the learned potential PET-MAD, at its own relaxed structure and not DFT's run on Ta₆Si₅ (No. 72) finished: volume after relaxation with a machine learning potential = 15.37 Å³/atom, ML-potential energy of formation for structures optimised with the same potential = -0.525 eV per atom, MLIP energy above competing phases (MLIP-relaxed structures) = 84 meV atom⁻¹
the learned potential PET-MAD, at its own relaxed structure and not DFT's run on BaC (No. 38) finished: volume after relaxation with a machine learning potential = 28.83 Å³/atom, ML-potential energy of formation for structures optimised with the same potential = -0.108 eV per atom, MLIP energy above competing phases (MLIP-relaxed structures) = 33 meV atom⁻¹
the learned potential PET-MAD, at its own relaxed structure and not DFT's run on Rh₃La₂C₂ (No. 1) finished: volume after relaxation with a machine learning potential = 17.09 Å³/atom, ML-potential energy of formation for structures optimised with the same potential = -0.391 eV per atom, MLIP energy above competing phases (MLIP-relaxed structures) = 180 meV atom⁻¹
the learned potential PET-MAD, at its own relaxed structure and not DFT's run on AlAu (No. 129) finished: volume after relaxation with a machine learning potential = 17.29 Å³/atom, ML-potential energy of formation for structures optimised with the same potential = -0.303 eV per atom, MLIP energy above competing phases (MLIP-relaxed structures) = 98 meV atom⁻¹; vs lab value: AlAu (β): formation enthalpy = -77.4 kJ/mol
the learned potential PET-MAD, at its own relaxed structure and not DFT's run on BeCu₂O₄ (No. 88) finished: volume after relaxation with a machine learning potential = 9.34 Å³/atom, ML-potential energy of formation for structures optimised with the same potential = -1.156 eV per atom, MLIP energy above competing phases (MLIP-relaxed structures) = 154 meV atom⁻¹